First-principles data

Mg4Nb2O9 (P3) | HSEsol (remark: doubtful: it includes the strain energy of another functional's geometry) | E − E(P-3c1 ordering): 106.9 meV/atom